{"compound": "Sr2BiIrO6", "space_group": "R-3", "method": "DFT-r2SCAN", "calculated minimum direct band gap [eV]": 0.32, "bandgap calculated with spin–orbit coupling (SOC) [eV]": 0.00}